Simulation summary

HfSbTe4 (space group C2/m) by rVV10 => cell volume V (Z = 2) 395.3 Å³
WC-type MoN (space group P-6m2) by MS2 => cell volume V (2 atoms) 20.11 Å³
CrI3 (chromic iodide) (space group P6_3/mcm, No. 193) by r2SCAN+U+rVV10 => cell volume V (Z = 2) 284.4 Å³
marcasite ruthenium diphosphide by DFT-r2SCAN => cell volume V 87.48 Å³, number of formula units Z 2
cadmium tin selenide (CdSnSe) (space group P3m1, No. 156) by DFT (LDA) => cell volume V (Z = 1) 73.07 Å³, volume per atom 24.36 Å³
CsReC3N3 (space group Fm-3m, No. 225) by DFT-r2SCAN => cell volume V (64 atoms) 1141 Å³, volume per atom 17.83 Å³
grumiplucite (Bi2HgS4) (space group C2/m) by DFT-r2SCAN => cell volume V (28 atoms) 734.7 Å³
cobalt manganese germanide (Co2MnGe) (space group Fm-3m, No. 225) by RPBE => cell volume V (Z = 4) 193.1 Å³
rubidium lead mercury iodide (Rb2PbHgI6) (space group P1, No. 1) by r2SCAN+rVV10 => cell volume V (10 atoms) 455.9 Å³, volume per atom 45.59 Å³
galena (lead monosulfide) (space group Fm-3m, No. 225) by WC => cell volume V (Z = 4) 209.8 Å³
scandium gallium aluminum nitride (Sc2Ga3AlN6) (space group Cmmm, No. 65) by DFT-HSE06 => cell volume V (Z = 2) 239.4 Å³, volume per atom 9.977 Å³
CaMn2SnO6 (space group R3) by r2SCAN+U => cell volume V (hexagonal axes) 348.9 Å³, number of atoms in the cell 30
AgCuAl3 intermetallic (space group R3m, No. 160) by DFT-PBE => cell volume V (hexagonal axes, 15 atoms) 236.2 Å³
lead strontium tin oxide (PbSrSn2O6) (space group I-42m, No. 121) by MACE-MPA-0 (machine-learned potential) => cell volume V 276.6 Å³, number of formula units Z 2, volume per atom 13.83 Å³
KSbO3-type Ir3La3O11 by DFT-r2SCAN => cell volume V 858.2 Å³, number of atoms in the cell 68
cesium rhodium chloride (Cs2RhCl5) (space group P4/mmm, No. 123) by SevenNet-0 (machine-learned potential) => cell volume V 277.0 Å³, number of formula units Z 1
molybdenum vanadium rhenium sulfide (Mo2VReS8) (space group Imm2, No. 44) by r2SCAN+D3(BJ) => cell volume V 420.6 Å³, number of formula units Z 2
cesium praseodymium zinc telluride (CsPrZnTe3) (space group Cmcm, No. 63) by DFT-r2SCAN => cell volume V 935.5 Å³, number of formula units Z 4
wurtzite cadmium monosulfide by PET-OMat-S (machine-learned potential) => cell volume V (Z = 2) 104.7 Å³, volume per atom 26.17 Å³
Ni3Pt2Mn intermetallic (space group P4/mmm, No. 123) by PET-OMat-S (machine-learned potential) => cell volume V (Z = 1) 77.57 Å³
TiTaC2 (space group P4/mmm) by DFT-r2SCAN => cell volume V 42.60 Å³, number of formula units Z 1
Sb2Se3 (diantimony triselenide) (space group Pnma, No. 62) by PBE+D3(BJ) => cell volume V (Z = 4) 528.0 Å³
strontium silver antimonide (SrAg4Sb2) (space group R-3m, No. 166) by SevenNet-l3i5 (machine-learned potential) => cell volume V (hexagonal axes, Z = 3) 506.4 Å³
Sr2Ni2In intermetallic (space group Cmmm, No. 65) by DFT-r2SCAN => cell volume V 243.7 Å³, number of formula units Z 2